Calculated properties

Crystal	Space group	Functional	Formation energy from the elements [eV atom⁻¹]	observed
Cs2Na3TlI6	C2/m	r2SCAN+rVV10	-1.4	-
Sc5CoIn4	P4/mmm	r²SCAN	-0.5	-
Y6AlGaN2	Fm-3m, #225	r²SCAN	-1.1	-
Rb3ZrS3	C2/m, #12	r2SCAN+rVV10	-1.5	-
In2Ga2P2AsSb	C2, #5	r²SCAN	-0.3	-
α-GeSe	Pnma	vdW-DF2	-0.3	formation enthalpy = -50.3 kJ/mol (298.15 K)
chalcocyanite (CuSO4)	-	revTPSS	-1.0	formation enthalpy = -184.36 kcal/mol (chalcocyanite)
MgZn2P2	P-3m1, #164	r²SCAN	-0.5	-